Calculated properties

With TM, we obtain for Ta3CuAu2Zn6 (Cmmm) (remark: doubtful: the cell isn't fully relaxed) a cell volume V (24 atoms) of 360.0 Å³ and a volume per atom of 15.00 Å³.
With PBEsol, we obtain for tetragonal NbRuPtAl (No. 99) a unit cell volume (4 atoms) of 58.75 Å³ and a volume per atom of 14.69 Å³.
Calculations on orthorhombic RaGdCuSe3 (No. 63) with r2SCAN+rVV10 yield a unit cell volume (24 atoms) of 641.0 Å³.
Calculations on YbOCl (R-3m) with rev-vdW-DF2 yield a unit cell volume (hexagonal axes, Z = 6) of 327.0 Å³.
With PBE, we obtain for cubic perovskite CsMnF3 (remark: not the ground state) a unit cell volume of 84.28 Å³ and a number of formula units Z of 1.
With HSE06, we obtain for hexagonal LaIr3Zn2 (No. 191) a volume of the unit cell (Z = 1) of 104.5 Å³.
Calculations on alpha-ThSi2-type LaSi2 with r²SCAN yield a unit-cell volume (Z = 4) of 262.4 Å³.
With r2SCAN+D3(BJ)-ATM+SOC, we obtain for trigonal MgTiCu2Ga2 (No. 164) a unit cell volume of 89.23 Å³ and a number of atoms in the cell of 6.
Calculations on MgTiPt2As2 (I-42d) with r²SCAN yield a cell volume V (24 atoms) of 434.4 Å³ and a volume per atom of 18.10 Å³.
Calculations on rhombohedral BaS (No. 160) with PBEsol yield a unit cell volume (hexagonal axes) of 378.2 Å³ and a number of atoms in the cell of 12.
Calculations on rhombohedral CaHf4Se8 (No. 166) with r2SCAN+rVV10 yield a unit cell volume (hexagonal axes, 39 atoms) of 989.0 Å³.
Calculations on MAB phase Mo2AlB2 (Cmmm) with r²SCAN yield a volume of the unit cell of 110.5 Å³, a number of formula units Z of 2 and a volume per atom of 11.05 Å³.